crystal & space group & functional & result \\
\hline
Sr$_{3}$Be$_{2}$O$_{5}$ & P2$_{1}$/c, No. 14 & r2SCAN+rVV10 & unit cell volume 273.6 Å³; number of formula units Z 2 \\
Ba$_{4}$Hf$_{3}$ZrS$_{12}$ & P$\bar{1}$, No. 2 & r2SCAN & cell volume (20 atoms) 493.6 Å³; volume per atom 24.68 Å³ \\
AgIn$_{5}$ & P4/mmm, No. 123 & r2SCAN & conventional cell volume 146.1 Å³; number of formula units Z 1 \\
TiIn$_{2}$ & P4/mmm, No. 123 & PBEsol & unit-cell volume (Z = 1) 71.32 Å³ \\